Computed values

ZrTaRu2 (P4/mmm) | r²SCAN | unit cell volume (Z = 1): 66.01 Å³ | volume per atom: 16.50 Å³